Simulation summary

RbNaSb₂O₄ (#5) / DFT-r2SCAN / V/N 20 Å³ per atom
Ca₃Ge₄ (#176), substitutional In on the Ge site (InGe), site multiplicity 6, Wyckoff letter h, frac. coords 0.37 0.06 0.25 / DD-RSH-CAM / acceptor level (0/1-) above Ev 0.35 eV / acceptor level (0/1-) below Ec 0.24 eV